Computed values

SmDyS2I2 (Pmm2) | HSE (remark: 4f levels left out) | computed smallest valence-to-conduction band separation at the same k-point 3.49 eV | computed band gap including spin-orbit coupling 3.32 eV | computed lowest direct energy gap with spin–orbit effects 3.32 eV
LiPbAuSe2 (#13) | HSE | computed smallest valence-to-conduction band separation at the same k-point 1.85 eV | computed band gap including spin-orbit coupling 0.72 eV | computed lowest direct energy gap with spin–orbit effects 1.61 eV
CsRb5Te3 (#62) | HSEsol | computed smallest valence-to-conduction band separation at the same k-point 2.41 eV | computed band gap including spin-orbit coupling 2.22 eV | volumetric mass density 3.59 g cm⁻³ | energy above the convex hull of competing phases 36 meV per atom
BaCoF5 (P212121) | HSE | computed smallest valence-to-conduction band separation at the same k-point 4.27 eV
Rb3UNp3Se8 (#166) | HSE | computed smallest valence-to-conduction band separation at the same k-point 1.83 eV
CdBr (R-3m) | HSE | computed smallest valence-to-conduction band separation at the same k-point 2.93 eV | computed band gap including spin-orbit coupling 2.35 eV | volumetric mass density 4.58 g cm⁻³ | energy above the convex hull of competing phases 43 meV per atom
SrGe(AsO4)2 (#12) | r²SCAN | computed smallest valence-to-conduction band separation at the same k-point 3.86 eV
Co2PdTa4S12 (C2/m) | HSE | computed smallest valence-to-conduction band separation at the same k-point 0.25 eV | computed band gap including spin-orbit coupling 0.25 eV | computed lowest direct energy gap with spin–orbit effects 0.25 eV